Crystal  Space group  Functional  Result
InGa4As3Sb2  #44  PET-OMat-S (machine-learned potential)  unit cell volume 548.2 Å³; number of formula units Z 2
CuRh3Al4  #229  HSE06  unit cell volume (Z = 2) 210.3 Å³
Si  Ia-3  LDA  volume of the conventional unit cell 287.2 Å³; number of atoms in the cell 16
Co3Ni2Si5  #12  r2SCAN  conventional cell volume 210.5 Å³; number of atoms in the cell 20; volume per atom 10.52 Å³
InB2N2P  #156  PET-OMat-S (machine-learned potential)  unit-cell volume (6 atoms) 67.50 Å³; volume per atom 11.25 Å³
Ba6Pt2Cu  C2/m  r²SCAN+rVV10  unit-cell volume (18 atoms) 808.0 Å³
GeSi2O6  #5  PET-OMat-S (machine-learned potential)  volume of the unit cell 245.6 Å³; number of formula units Z 2
Ti2NbTe2  #139  rVV10  unit cell volume (10 atoms) 227.0 Å³
bismuthinite (Bi2S3)  Pnma  optB88-vdW  volume of the unit cell 509.1 Å³; number of atoms in the cell 20; volume per atom 25.45 Å³
HfZrC  #156  r2SCAN  unit-cell volume 50.85 Å³; number of atoms in the cell 3; volume per atom 16.95 Å³
Cu5Te4  #25  r2SCAN  cell volume V 192.5 Å³; number of atoms in the cell 9
L12 HfPt3  -  PBEsol  unit cell volume (4 atoms) 63.32 Å³
Cs2(NO3)(N3)  P21  r²SCAN+rVV10  volume of the unit cell (Z = 2) 335.7 Å³
HgZnSeTe  #160  Stillinger-Weber (force field)  unit-cell volume (hexagonal axes) 332.3 Å³; number of formula units Z 3
Cd2LuPt  #63  PET-OMat-S (machine-learned potential)  conventional cell volume 347.2 Å³; number of formula units Z 4
Cd2HgSTe2  #44  PET-OMAD-S (machine-learned potential)  cell volume V (12 atoms) 372.0 Å³